First-principles data

## amorphous arsenic-selenium-sulfur (13 at.% As, 56 at.% Se and 31 at.% S)
r²SCAN+rVV10 results
remark: a learned potential made the glass
density ρ: 3.623 g/cm^3
Young's modulus (Y): 11.100 GPa
mean coordination number ⟨r⟩: 2.127
average distance between bonded atoms: 2.298 Å
ΔE_form: 0.056 eV atom⁻¹

## tetragonal intermetallic BaCa2Bi3 (P4/mmm)
rev-vdW-DF2 results
density ρ: 7.17 g/cm^3
density of states at the Fermi level: 0.402 per eV per atom

## tetragonal barium bismuth oxide Ba4Bi2O (I4/mmm)
r²SCAN+rVV10 results
density ρ: 6.33 g/cm^3
E_coh per atom: 4.13 eV atom⁻¹

## cubic intermetallic HfTa3 (Fm-3m)
r²SCAN+rVV10 results
density ρ: 16.02 g/cm^3
E_hull (compound itself excluded from the hull): 115 meV/atom
E_coh per atom: 7.82 eV atom⁻¹
density of states at the Fermi level: 1.47 per eV per atom

## InAlTe2 (I4/mcm)
PBEsol results
density ρ: 5.697 g/cm^3
mean nearest-neighbour distance: 2.818 Å
a-axis lattice constant: 8.331 Å
cell length c: 6.670 Å
average Te-site bond length (2 nearest neighbors): 2.645 Å

## tetragonal silver copper gallium selenide AgCuGa2Se4 (I-4)
r2SCAN results
density ρ: 5.58 g/cm^3
E_hull (compound itself excluded from the hull): 11 meV/atom
E_coh per atom: 3.36 eV atom⁻¹

## monoclinic gallium niobium tungsten oxide GaNbWO6 (P21)
r2SCAN results
density ρ: 7.55 g/cm^3
E_hull (compound itself excluded from the hull): 26 meV/atom
E_coh per atom: 6.19 eV atom⁻¹

## amorphous Al92Ti8 oxide
r²SCAN+rVV10 results
remark: a learned potential made the glass
density ρ: 3.235 g/cm^3
Young's modulus (Y): 159.365 GPa
⟨CN_cation⟩: 4.668
average distance between bonded atoms: 1.821 Å
ΔE_form: -3.231 eV atom⁻¹

## cubic Ti3SbH (Pm-3m)
r2SCAN results
density ρ: 6.20 g/cm^3
E_hull (compound itself excluded from the hull): -9 meV/atom
E_coh per atom: 4.31 eV atom⁻¹
density of states at the Fermi level: 0.68 per eV per atom

## orthorhombic tantalum niobium boride TaNbB2 (Amm2)
PBEsol results
density ρ: 10.99 g/cm^3
E_hull (compound itself excluded from the hull): -2 meV/atom
density of states at the Fermi level: 0.23 per eV per atom

## rhombohedral intermetallic Mg3Rh3Bi (R-3m)
r2SCAN results
density ρ: 7.93 g/cm^3
E_hull (compound itself excluded from the hull): 43 meV/atom
E_coh per atom: 3.81 eV atom⁻¹
density of states at the Fermi level: 0.51 per eV per atom

## amorphous Fe63B16Co11Si10
r2SCAN results
remark: a learned potential made the glass
density ρ: 7.148 g/cm^3
mean coordination number ⟨r⟩: 12.14
average distance between bonded atoms: 2.476 Å
ΔE_form: -0.033 eV atom⁻¹

## trigonal tungsten molybdenum iron germanide WMo2Fe3Ge3 (P3m1)
r2SCAN results
density ρ: 9.68 g/cm^3
E_hull (compound itself excluded from the hull): 81 meV/atom
E_coh per atom: 5.00 eV atom⁻¹

## CdHg3SSe2Te (Cm)
r2SCAN results
density ρ: 7.177 g/cm^3
mean nearest-neighbour distance: 2.621 Å
a-axis lattice constant: 8.785 Å
unit-cell parameter b: 8.779 Å
cell length c: 7.586 Å
conventional unit-cell parameter β: 125.3 deg

## trigonal Ti3Zr3CN2 (P-31m), 2/2 SL
PBEsol results
density ρ: 5.904 g/cm^3
mean nearest-neighbour distance: 2.147 Å
a-axis lattice constant: 5.418 Å
cell length c: 10.12 Å
mean nearest-neighbour (NN) distance of zirconium for a coordination number of 3: 2.260 Å
mean nearest-neighbour (NN) distance of titanium for a coordination number of 3: 2.097 Å

## tetragonal intermetallic La2Pd4ZnSn3 (P-4m2)
r2SCAN results
density ρ: 8.48 g/cm^3

## B2 HgMg
r²SCAN+rVV10 results
density ρ: 9.25 g/cm^3
E_coh per atom: 1.52 eV atom⁻¹
density of states at the Fermi level: 0.306 per eV per atom

## amorphous Fe80B12Hf8
r2SCAN results
remark: a learned potential made the glass
density ρ: 8.411 g/cm^3
ΔE_form: 0.046 eV atom⁻¹

## orthorhombic intermetallic Mn2Co5Sn (Amm2)
r2SCAN results
density ρ: 8.65 g/cm^3
E_hull (compound itself excluded from the hull): 53 meV/atom
E_coh per atom: 4.24 eV atom⁻¹
density of states at the Fermi level: 0.21 per eV per atom

## trigonal Fe6Si6H (P3)
r2SCAN results
density ρ: 6.32 g/cm^3
E_hull (compound itself excluded from the hull): 42 meV/atom
E_coh per atom: 4.70 eV atom⁻¹
density of states at the Fermi level: 0.13 per eV per atom

## rhombohedral Zr3C2As2 (R-3m)
r2SCAN results
density ρ: 6.72 g/cm^3
E_hull (compound itself excluded from the hull): 254 meV/atom
E_coh per atom: 6.23 eV atom⁻¹
density of states at the Fermi level: 0.23 per eV per atom

## amorphous silicon-arsenic-tellurium-selenium (9 at.% Si, 34 at.% As, 17.1 at.% Te and 39.9 at.% Se)
a learned potential results
density ρ: 4.244 g/cm^3
number density: 31.426 atoms/nm³
average coordination: 2.539

## KAuO2 (Pmmm)
r2SCAN results
density ρ: 7.01 g/cm^3
E_hull (compound itself excluded from the hull): 7 meV/atom
E_coh per atom: 3.37 eV atom⁻¹
experimental value: density 7.06 g/cm³ (X-ray powder diffraction)

## triclinic BaGeO2 (P-1)
r2SCAN results
density ρ: 5.44 g/cm^3
E_hull (compound itself excluded from the hull): 78 meV/atom
E_coh per atom: 5.20 eV atom⁻¹

## a-Y-Al-Si-O (cation ratio Y:Al:Si = 42:32:26)
a learned potential results
density ρ: 3.837 g/cm^3
number density: 76.590 atoms/nm³
⟨CN_cation⟩: 5.224

## bismoclite (bismuthyl chloride)
rev-vdW-DF2 results
density ρ: 7.64 g/cm^3
E_hull (compound itself excluded from the hull): -115 meV/atom
experimental value: density 7.72 g/cm³ (bismoclite)

## amorphous germanium-antimony-selenium-sulfur (33 at.% Ge, 24 at.% Sb, 24 at.% Se and 19 at.% S)
r²SCAN+rVV10 results
remark: a learned potential made the glass
density ρ: 4.719 g/cm^3
Young's modulus (Y): 31.137 GPa
mean coordination number ⟨r⟩: 2.943
average distance between bonded atoms: 2.523 Å
ΔE_form: -0.098 eV atom⁻¹

## cubic aluminum rhodium fluoride AlRhF6 (Fm-3m)
r2SCAN results
density ρ: 3.79 g/cm^3
E_hull (compound itself excluded from the hull): 104 meV/atom
E_coh per atom: 4.52 eV atom⁻¹

## a-(Ti0.5Si0.34Zr0.16)O2
r²SCAN+rVV10 results
remark: a learned potential made the glass
density ρ: 3.537 g/cm^3
Young's modulus (Y): 98.2 GPa
⟨CN_cation⟩: 4.99
average distance between bonded atoms: 1.874 Å
ΔE_form: -3.22 eV atom⁻¹

## Sc6Ti21C26 (Fm-3m)
PBEsol results
density ρ: 4.72 g/cm^3
E_hull (compound itself excluded from the hull): 55 meV/atom
density of states at the Fermi level: 0.22 per eV per atom

## a-Al23.9La14.3Lu3.8O48.2N9.9
r²SCAN+rVV10 results
remark: a learned potential made the glass
density ρ: 5.083 g/cm^3
Young's modulus (Y): 112.430 GPa
⟨CN_cation⟩: 5.203
average distance between bonded atoms: 2.164 Å
ΔE_form: -3.086 eV atom⁻¹

## TiHg (P4/mmm)
r2SCAN results
density ρ: 11.09 g/cm^3
E_hull (compound itself excluded from the hull): -29 meV/atom
E_coh per atom: 2.70 eV atom⁻¹
density of states at the Fermi level: 0.67 per eV per atom